PBEsol run on YbIn2Sb2 (space group P-3m1, trigonal) (remark: without LO-TO splitting) finished: highest-frequency Γ mode without LO–TO splitting = 130 cm-1
r2SCAN run on LiTa2H6 (space group C2/m, monoclinic) finished: ρλ along the worst axis = 853 ×10⁻¹⁶ Ω m²
r2SCAN run on Tl2Cr2VSe6 (space group C2/m, monoclinic) finished: average Tl Bader charge = 0.61 e, average Cr Bader charge = 1.25 e, average V Bader charge = 1.44 e, average Se Bader charge = -0.86 e
HSE06 run on MnTi3S8 (space group R-3m, rhombohedral) finished: calculated bandgap in the monolayer limit = 0.56 eV
r2SCAN run on PrInO3 (space group Pnma), at 300 K finished: median mean free path of heat-carrying phonons = 36 nm, median heat-carrier speed = 2.7 km s⁻¹, median τ of heat-carrying phonons = 13 ps
r2SCAN run on YAuIn5 (space group P4/mmm) finished: number of electrons in occupied 5p states per In atom = 2.0, centre of gravity of the occupied In 5p states with respect to the Fermi energy = -3.57 eV
r2SCAN run on Sc2AlB6 (space group Pbam, orthorhombic) finished: optical absorption per unit volume of a small spherical particle in water between 400 and 700 nm = 16 μm²/μm³, optical absorption per unit volume of a small spherical particle in water between 700 and 1350 nm = 6.4 μm²/μm³
r2SCAN+rVV10 run on HgC12N6H8Br2 (space group P-1, triclinic) finished: ΔE_hull = 337 meV atom⁻¹, cohesive energy of the solid = 4.87 eV/atom, density ρ = 2.81 g/cm³, formation energy with SOC = 0.083 eV/atom
r2SCAN run on CsHoSiS4 (space group P212121) finished: density ρ = 3.99 g/cm³, energy relative to competing phases = -38 meV atom⁻¹ [measured: CsHoSiS4 (orthorhombic): density 4.053 g/cm³ (X-ray density)]
r2SCAN run on Mg2SbN (space group P6_3/mmc, hexagonal) finished: bare intraband plasma frequency ħω_p = 6.47 eV, minimum Drude plasma frequency over polarization directions = 0.11 eV, lowest plasmon energy ħω_pl = 16.65 eV, onset of interband transitions = 0.91 eV, solar absorptivity of the opaque material = 42 %
r2SCAN run on a-Fe75B15Hf10 (remark: a learned potential made the glass; this method failed its lab check) finished: lattice component of the thermal conductivity at 300 K = 0.70 W/mK
r2SCAN+rVV10 run on Sb2Br9 (space group P-3m1), 121Sb Mössbauer spectrum finished: Sb isomer shift relative to InSb = 0.01 mm/s, e²qQ for Sb = 0.06 mm/s, V_zz(Sb) = -0.144 ×10²¹ V/m², EFG asymmetry (Sb) = 0.00